{"formula": "trigonal NiAuAl₂", "sg": "No. 156", "xc": "SevenNet-l3i5 (machine-learned potential)", "unit cell volume [Å³]": 62.67, "number of atoms in the cell": 4}
{"formula": "monoclinic Ga₂Al₂NP₃", "sg": "No. 8", "xc": "GFN1-xTB (tight binding)", "cell volume (32 atoms) [Å³]": 618.3}
{"formula": "Be6S5O", "sg": "P31m", "xc": "vdW-DF3-opt2", "cell volume (Z = 1) [Å³]": 153.8, "volume per atom [Å³]": 12.82}
{"formula": "MAB phase Mo2AlB2", "sg": "Cmmm", "xc": "DFT-PBEsol", "cell volume V [Å³]": 109.4, "number of atoms in the cell": 10}
{"formula": "orthorhombic ScSn₅", "sg": "No. 63", "xc": "DFT-PBEsol", "volume of the conventional unit cell [Å³]": 607.2, "number of formula units Z": 4, "volume per atom [Å³]": 25.30}
{"formula": "monoclinic Ga₂SiGeTe₂", "sg": "No. 8", "xc": "r²SCAN+rVV10", "cell volume [Å³]": 325.2, "number of formula units Z": 2, "volume per atom [Å³]": 27.10}
{"formula": "cubic SrCaSnZrO₆", "sg": "No. 216", "xc": "PET-MAD-S 1.6 (machine-learned potential)", "volume of the unit cell (Z = 4) [Å³]": 544.9}
{"formula": "double perovskite Sr₂YSbO₆", "xc": "DFT-PBE", "cell volume (Z = 2) [Å³]": 288.4}
{"formula": "SnGe7", "sg": "P-4m2", "xc": "DFT (LDA)", "cell volume V [Å³]": 185.4, "number of atoms in the cell": 8}
{"formula": "tetragonal LiI₃", "sg": "No. 132", "xc": "r²SCAN+D4", "volume of the conventional unit cell [Å³]": 376.2, "number of formula units Z": 2, "volume per atom [Å³]": 47.02}
{"formula": "orthorhombic In₂W₃O₁₂", "xc": "r²SCAN+D3(BJ)+SOC", "conventional cell volume [Å³]": 1244, "number of atoms in the cell": 68}
{"formula": "tetragonal IrNiCu₂", "sg": "No. 99", "xc": "DFT (r2SCAN)", "unit-cell volume [Å³]": 48.07, "number of atoms in the cell": 4}